| Compound | Symmetry | Functional | Plasma frequency [eV] | Square root of the mean-square Fermi velocity [×10⁵ m/s] | Interconnect figure of merit ρλ [×10⁻¹⁶ Ω m²] | Minimum plasma frequency [eV] | Maximum plasma frequency [eV] | ρ_0λ along the best axis [×10⁻¹⁶ Ω m²] |
|---|---|---|---|---|---|---|---|---|
| Y8C3As2 | C2/m | DFT (r2SCAN) | 1.55 | 2.18 | 48.5 | 1.29 | 1.71 | 41.8 |
| MnIn2Cr2S6 | C2/m | DFT (r2SCAN) | 1.26 | 3.41 | 121 | 0.57 | 1.97 | 52.2 |
| Pd3PtIn4 | R-3m | DFT (r2SCAN) | 7.48 | 11.0 | 9.83 | 7.14 | 7.64 | 9.48 |
| Pd8SiAs2 | C2/m | DFT (r2SCAN) | 4.20 | 5.39 | 16.0 | 3.34 | 4.72 | 14.0 |